DFT results

r²SCAN predicts that PdSiTe in Pca2$_{1}$, no. 29 (under biaxial strain of +1% in the (100) plane) has a d$_{max}$ from Te to its first coordination shell of 2.845 Å and a strain along the (100) plane normal of -0.543 %.